Computed values

We ran r2SCAN on Li₂AlGaS₃Se (space group P1) and found that its hole mass (harmonic mean over directions) is 0.692 m_e, its highest zone-centre vibration of the computed cell is 433.4 cm⁻¹ and its energy of mixing from Li2Ga2S3Se and Li2Al2S3Se in the C2 structure is 0.824 meV/atom.
We ran r2SCAN+rVV10 on half-Heusler TiPtGe (space group F-43m) and found that its density is 10.05 g/cm³, its energy above competing phases is -211 meV/atom and its cohesive energy is 5.99 eV/atom.